Task: estimate the r²SCAN+D3(BJ) result for H2V2O5 (C2/m).
Answer: cell volume V 163.2 Å³ and number of formula units Z 2

Task: estimate the r²SCANh result for tetragonal MnRb2S4Sn (I-42m).
Answer: cell volume V (Z = 2) 432.0 Å³ and volume per atom 27.00 Å³

Task: estimate the optB88-vdW result for tetragonal H2SeSr2 (I4/mmm).
Answer: cell volume V 204.4 Å³ and number of atoms in the cell 10

Q: What does r²SCAN give for orthorhombic MnPdPt3Zn3 (Pmmm)?
A: The cell volume V is 114.4 Å³ and the number of atoms in the cell is 8.